Computed values

Compound & Symmetry & Theory & Result \\
\hline
YSbS$_{3}$ & P2$_{1}$/m, #11 & r2SCAN+rVV10 & mean phonon frequency (Y) 140 cm-1; mean phonon frequency (Sb) 110 cm-1; mean phonon frequency (S) 224 cm-1 \\
BaCo$_{2}$(PO$_{4}$)$_{2}$ & P2$_{1}$/c, #14 & r2SCAN+U & mean phonon frequency (Ba) 86 cm-1; mean phonon frequency (Co) 209 cm-1; mean phonon frequency (P) 638 cm-1; mean phonon frequency (O) 493 cm-1 \\